compound & symmetry & case & functional & remark & result \\
\hline
TiMn₃Cu₂S₈ & R-3m & - & r2SCAN & - & shear modulus 33.7 GPa; elastic modulus 89.7 GPa; Poisson's ratio (μ) 0.33; density 4.03 g/cm³; bulk modulus B 87.6 GPa; universal anisotropy 0.71 \\
InLiF₄ & Cmmm & constrained to the LiGaF₄ lattice & HSE06+BSE & - & E_b (lowest direct exciton) 1.479 eV; E_X (lowest bright state) 6.068 eV; index of refraction at 589 nm (excitons included) 1.575 \\
Al₃AgAs₂Te₂ & P-4m2 & - & r2SCAN and r2SCAN+rVV10 & - & ε_s 10 \\
Ac₂PmNa₃Te₆ & C2/m & - & r2SCAN+rVV10 & - & electron effective mass m_e* along the b direction 0.41 m_0; effective mass of electrons at an angle of 26° to the normal of the ab plane 0.46 m_0; effective electron mass at 4° to the [10−1] direction 0.56 m_0 \\
TiZr₂N₃ & Immm & - & r2SCAN & - & unscreened intraband plasma energy 7.55 eV; lowest unscreened intraband plasma energy over electric-field directions 7.16 eV; lowest bulk plasmon energy 15.12 eV; plasmonic figure of merit −ε′/ε″ at 633 nm 3.2; solar absorptance α_s (opaque) 21 %; visible light transmittance of a 10 nm film 63 % \\
CuAlTeSe & Cc & (010) surface & r2SCAN & - & valence band maximum below the vacuum level 5.3 eV \\
CuLa₃SiSe₇ & P6₃ & - & r2SCAN and r2SCAN+rVV10 & signs depend on the cell's orientation & 33 component of the linear electro-optic tensor r -0.73 pm/V; 13 component of the linear electro-optic tensor r -0.38 pm/V; 51 component of the linear electro-optic tensor r -0.38 pm/V; 41 component of the linear electro-optic tensor r 0.10 pm/V \\
ReCs₂Br₅Cl & I4mm & - & r2SCAN+rVV10 & - & absolute value of the spin moment μ_S at the Re site (SOC included) 1.79 μB \\
Zn₇Cr & Fm-3m & - & r2SCAN & - & imaginary part of the interband dielectric function at 0.5 eV 104; imaginary part of the interband dielectric function at 0.75 eV 92; imaginary part of the interband dielectric function at 1 eV 83; imaginary part of the interband dielectric function at 1.25 eV 64; imaginary part of the interband dielectric function at 1.5 eV 49; imaginary part of the interband dielectric function at 2 eV 29 \\
GdMo5O8 & P21/c & - & r2SCAN+U & - & formation energy per atom -2.0 eV atom⁻¹ \\
Ag3MnPd3O8 & C2/m & - & r2SCAN & - & B_0 90 GPa \\
AuRbO₂ & Cmcm & - & r2SCAN shifted to the HSE06 gap & - & n_∞ 1.86; high-frequency dielectric constant 3.45; real part of the complex refractive index at 589 nm 1.91; long-wavelength birefringence 0.444; double refraction for 589 nm light 0.498; Abbe number 24 \\
Sc2InAl & Fm-3m & - & r2SCAN & - & density 4.62 g/cm³; decomposition energy (negative if stable) 53 meV/atom; atomization energy per atom 3.97 eV atom⁻¹; density of states at the Fermi energy 0.46 per eV per atom \\
rhenium oxytetrafluoride & C2/c & - & r2SCAN+rVV10 & - & Voigt–Reuss–Hill shear modulus 10.90 GPa; E_Hill 27.58 GPa; ν (Hill average) 0.265 \\
PtGeTe4 & C2/m & - & r2SCAN+rVV10 & - & unscreened plasma frequency 4.07 eV; RMS Fermi velocity 6.85 ×10⁵ m/s; figure of merit ρ_0λ 21.3 ×10⁻¹⁶ Ω m²; minimum plasma energy ħω_p 3.24 eV; plasma frequency along the direction where it is highest 4.81 eV; ρλ product along the best axis 16.0 ×10⁻¹⁶ Ω m² \\
MgZr2F10 & C2/c & - & r2SCAN & - & theoretical minimum direct energy gap 6.68 eV \\
indium oxide & P6₃/mmc & at 2 GPa & LDA & - & frequency of the lowest Γ-point optical mode (negative values denote imaginary frequencies) 67.64 1/cm \\
Cu₂SrGeSe₄ & Ama2 & Al-for-Ge substitution, in the growth regime where the defect forms most readily & r2SCAN with HSE06 band edges & - & formation energy ΔE_f with the Fermi level at the center of the bandgap 0.27 eV \\
Cu₂BaS₂(001) surface & I4₁/amd & - & r2SCAN & may be polar & E_surf 0.9 J m-2 \\
InMg₃La₄ & R-3m & - & r2SCAN+rVV10 & - & Wulff shape elongation 1.02; Wulff shape flatness 1; weighted surface energy γ̄ (Wulff shape) 0.96 J m-2; formation energy of a 5 nm nanoparticle -0.021 eV atom⁻¹; ECS sphericity 0.94 \\
NaGaCr2O8 & C2/m & - & r2SCAN & - & rms vibrational amplitude of Cr in the a direction at 298 K 0.095 angstrom; rms vibrational amplitude of Cr in the b direction at 298 K 0.075 angstrom; rms displacement of Cr along c at 298 K 0.093 angstrom; rms vibrational amplitude of O in the a direction at 298 K 0.125 angstrom; rms vibrational amplitude of O in the b direction at 298 K 0.108 angstrom; rms displacement of O along c at 298 K 0.119 angstrom \\
AmCm₃V₄O₁₆ & C222 & - & r2SCAN & - & formation energy relative to the convex hull 0.0 meV/atom; atomization energy per atom 6.37 eV atom⁻¹; density 7.01 g/cm³; net magnetisation 1 μB per formula unit; E_form (SOC) -3.128 eV atom⁻¹ \\
Bi₄Sr₈OF₂(101) surface & I4/mmm & terminated by Sr over Bi, Sr and F, from the bulk band edges & HSE06 & - & valence band maximum below the vacuum level 2.9 eV \\
Y2IrPtC & P4/mmm & - & r2SCAN & - & DOS at the Fermi level 0.37 per eV per atom \\
GaIn₃IrCa & Pmma & - & r2SCAN & - & n(Ir 5d) per atom summed over filled states 8.2; occupied Ir 5d band center relative to the Fermi level -2.88 eV; n(In 5s) per atom summed over filled states 1.1; occupied In 5s band center relative to the Fermi level -5.95 eV; n(In 5p) per atom summed over filled states 2.2; occupied In 5p band center relative to the Fermi level -3.31 eV \\
AgMg2InSe4 & Cm & Sn on In's site, in the growth that favours it most & r2SCAN+rVV10 with HSE06 band edges & further charges may be stable & formation energy ΔE_f with the Fermi level at the center of the bandgap 0.52 eV \\
SnGeTe₂ & Pm & - & r2SCAN+rVV10 & - & pressure coefficient of the highest-frequency mode -6.7 cm-1/GPa; γ_i of the highest-frequency mode -1.60; min. Grüneisen γ (modes ≥ 50 cm-1) -2.7; bulk modulus 34 GPa \\
Au₆Rb₃CsS₅ & P31m & - & r2SCAN+rVV10 & - & electron mass m* in the basal (ab) plane 0.53 m_0; electron m* (∥ c) 0.93 m_0 \\
V₃Ta₂Si & P6₃/mmc & - & r2SCAN & - & ω_log (r2SCAN) 19.1 meV; London magnetic penetration depth of the defect-free crystal from r2SCAN 77 nm; clean-limit coherence length (r2SCAN) 25 nm; spread of SC gap Δ(k) over the FS, r2SCAN 39 %; λ_ep⟨(ħω)²⟩ with the r²SCAN functional 439 meV² \\
Sn₃AuRh₄Sr₂ & P-4m2 & - & r2SCAN & - & DOS at E_F with SOC 0.42 per eV per atom \\
WZn₃N₄ & I-42m & free holes & r2SCAN + spin-orbit coupling & - & max. power factor/τ (T = 300 K) 26 ×10¹⁰ W/(m K² s); max. power factor/τ (T = 600 K) 57 ×10¹⁰ W/(m K² s); max. power factor/τ (T = 900 K) 72 ×10¹⁰ W/(m K² s) \\
lanthanum zirconate pyrochlore & - & Co-for-Zr substitution, in the growth regime where the defect forms most readily & r2SCAN with HSE06 band edges & further charges may be stable & formation energy in the 0 charge state with the Fermi level at the valence band maximum 1.80 eV; formation energy in the -1 charge state with the Fermi level at the valence band maximum 3.88 eV; formation energy in the -2 charge state with the Fermi level at the valence band maximum 6.70 eV \\